Computed values

B5 N3 O3 (#40), temperature: 1600 | PET-MAD corrected by r2SCAN, by classical dynamics at 300 K | α$_L$(300 K) from MD with a DFT-corrected MLIP 22.5 ppm/K